According to r2SCAN+U, KV(CO3)2 [P-1] has a formation energy relative to the convex hull of 0.0 meV/atom and a ρ_calc of 2.86 g cm⁻³.
According to r2SCAN, LaMg2SnSi [I4mm] has an ε″ (interband, 0.5 eV) of 33, an ε″ (interband, 0.75 eV) of 33, an ε″ (interband, 1 eV) of 20, an ε″ (interband, 1.25 eV) of 13, an ε″ (interband, 1.5 eV) of 16 and an ε″ (interband, 2 eV) of 19.
According to r2SCAN, HfTaNb2 [Fm-3m] has a closest Hf–Nb contact distance of 2.91 angstrom and a closest Ta–Nb contact distance of 2.91 angstrom.
At the r2SCAN level, AgTaSe3 [Cmcm] shows a N(E_F) including spin-orbit coupling of 0.03 per eV per atom.
At the r2SCAN level, MgUB2O7 [Pbcm] (at 300 K) shows a size of cubic forces relative to harmonic forces in per cent for classical thermal motion of 14.
According to r2SCAN+rVV10 with HSE06 band edges, substitutional In on the Cd site in ordered Mg0.125Cd0.875Te [F-43m] (4b site (0.5, 0.5, 0.5), under growth conditions most favorable to the defect) has a defect formation energy of the +1 charge state for E_F at the valence band edge of -0.88 eV, a defect formation energy of the 0 charge state for E_F at the valence band edge of 0.86 eV and a defect formation energy of the -1 charge state for E_F at the valence band edge of 2.65 eV.
According to r2SCAN, CaPd4In6 [P-6m2] has a V/N of 20.8 Å3/atom.
According to HSE06, tungsten silicide [Pnma] has a DOS within ~0.4 eV of E_F of 0.070 states/eV per atom.
At the LDA level, NaLi2AcP2 [P-3m1] shows a lowest zone-centre optic mode frequency (negative when imaginary) of 103.1 cm-1.
At the r2SCAN+U level, Y2NiTiO6 [R3] shows an electron effective mass m* of 7.10 m0.
According to r2SCAN, LaIrAs2 [Cmcm] has an average interband ε₂ between 800 and 2500 nm of 23.
According to r2SCAN+rVV10, SnO2–Ga2O3–ZnO glass (60.6 mol% SnO2, 29 mol% Ga2O3, 10.3 mol% ZnO) (remark: a learned potential made the glass) has a harmonic heat capacity at 500 K of 0.500 J g⁻¹ K⁻¹ and a harmonic heat capacity at 600 K of 0.517 J g⁻¹ K⁻¹.